Simulation summary

ZrSe (P63/mmc, no. 194)
functional: GGA-PBE
unit cell volume: 80.24 Å³
number of atoms in the cell: 4